| Crystal | Symmetry | Theory | Result |
|---|---|---|---|
| rhombohedral KNa$_4$CuSb$_2$ | R$\bar{3}$m, rhombohedral | PBEsol | volume of the conventional unit cell (hexagonal axes) 669.7 Å³; number of atoms in the cell 24 |
| cubic Li$_2$MgBi | F$\bar{4}$3m, cubic | r2SCAN | conventional cell volume (16 atoms) 357.3 Å³ |